Calculations on MgGeAs2 in I-42d with r2SCAN+SOC yield an undoped a-axis Seebeck coefficient at 600 K of -580 uV/K, an undoped a-axis Seebeck coefficient at 900 K of -303 uV/K, a S_c (undoped, 600 K) of -464 uV/K and a S_c (undoped, 900 K) of -231 uV/K.
Calculations on rock-salt silver fluoride in Fm-3m, no. 225 with DFT-r2SCAN (remark: has imaginary modes) yield a maximum imaginary frequency in the phonon spectrum (given as negative) of -20 cm-1.
With r2SCAN shifted to the HSE06 gap, we obtain for AsF5Pb in P1, no. 1 a long-wavelength limit of the optical refractive index n_∞ of 1.73, an optical dielectric constant of 2.99, a refractive index at a wavelength of 589 nm of 1.76, a long-wavelength birefringence of 0.070, a birefringence Δn at 589 nm of 0.077 and a reciprocal dispersive power of 40.
With DFT-HSE06, we obtain for Ca6VO8 in I4/mmm a calculated band-gap energy of 2.73 eV.
With vdW-DF-C09, we obtain for N3Sc2Zr in I4/mmm, no. 139 a DOS near E_F (about ±0.2 eV) of 0.180 states/eV per atom.
Calculations on 8H-silicon carbide in P6_3mc, no. 186 (uniaxial strain ∥ [1-100]: -3%) with DFT-HSE06 yield a calculated direct band gap of 3.777 eV. Experimentally, unstrained SiC (cubic, F-43m) has a smallest direct gap of 6.0 eV (300 K).
Calculations on SnGe2O6 in P-31m with DFT-r2SCAN yield a formation enthalpy of -1.81 eV per atom.
Calculations on CdRu4Sc5 in P4/mmm, no. 123 with DFT-r2SCAN yield an unscreened intraband plasma energy of 5.51 eV, a minimum principal-axis bare plasma energy ħω_p,min of 5.23 eV, a lowest plasmon frequency of 11.25 eV, a percentage of solar radiation absorbed by an opaque slab of 42 %, a visible light transmittance of a 10 nm film of 31 % and a width of the energy range where the principal components of Re ε differ in sign of 0.00 eV.
With DFT-PBEsol, we obtain for cristobalite-type aluminum phosphate in I-4, no. 82 (uniaxial strain ∥ [100]: +0.75%) a frequency of the lowest Γ-point optical mode (negative values denote imaginary frequencies) of 106.9 cm-1.
Calculations on the (100) Ba2MgO6U surface in Fm-3m, no. 225 (MgUO4 termination above Ba2O2, from the bulk band edges) with DFT-HSE06 yield a surface ionisation energy of 5.51 eV.
Calculations on InAl2NP2 in I-4m2 with DFT-PBEsol yield a stiffness matrix element C13 of 77.26 GPa, a stiffness matrix element C33 of 105.4 GPa, a stiffness matrix element C44 of 51.16 GPa, a VRH Poisson's ratio of 0.304, an empirically estimated Vickers hardness of 6.644 GPa and a longitudinal sound speed in the polycrystalline material of 6.380 km/s.
With r2SCAN+SOC, we obtain for holes in the valence band of Bi2ClDyO4 in P4/mmm, no. 123 a largest ratio of power factor to scattering time at room temperature of 13 ×10¹⁰ W/(m K² s), a largest ratio of power factor to scattering time at 600 K of 37 ×10¹⁰ W/(m K² s) and a largest ratio of power factor to scattering time at 900 K of 54 ×10¹⁰ W/(m K² s).